DFT results

r²SCAN predicts that Ba6Au5Sb [Immm] has a shortest Ba–Au bond length of 3.44 Å and a shortest Ba–Sb bond length of 3.52 Å.